When monoclinic Co₃As₂O₈ in P2₁/c is calculated with r2SCAN+U and HSE06, the strongest IR peak position is 717 cm⁻¹, the band strength A of the most intense IR absorption is 1011 km/mol, the total infrared intensity is 7263 km/mol and the highest polar LO phonon frequency is 919 cm⁻¹.

When cubic Zn₄P₆N₁₂Te in I4̄3m is calculated with r²SCAN, the strongest IR peak position is 1026 cm⁻¹, the band strength A of the most intense IR absorption is 13672 km/mol, the total infrared intensity is 28558 km/mol and the highest polar LO phonon frequency is 1142 cm⁻¹.